According to DFT (PBEsol), BiCa₂LaO₆ (R3̄, No. 148) (remark: without LO-TO splitting) has a top optical phonon of 604 cm-1.
According to PET-OMat-S (machine-learned potential), Ag₂As₃CuSr₃ (R32, No. 155) (at 4 GPa) (remark: without LO-TO splitting) has a top optical phonon of 235 cm-1.